Calculated properties

Sc2AuCuGe2 (space group P3m1) was studied in PET-OMAD-S (machine-learned potential), where its volume of the conventional unit cell (6 atoms) equals 102.4 Å³. Hf2Pd3In (space group P-3m1) was studied in r2SCAN, where its cell volume (12 atoms) equals 214.7 Å³ and its volume per atom equals 17.90 Å³.